- Cs2(O2)(OH) [Fmmm]: r2SCAN unit cell volume 986.4 Å³, number of atoms in the cell 48
- Fe₄CoTl₅ [No. 123]: LDA unit cell volume (10 atoms) 157.8 Å³, volume per atom 15.78 Å³
- Co4Mn11O24 [Pmn21]: r2SCAN+U unit cell volume 803.4 Å³, number of formula units Z 2, volume per atom 10.30 Å³
- half-Heusler YPdBi [F-43m]: PBE unit cell volume 304.1 Å³, number of formula units Z 4, volume per atom 25.34 Å³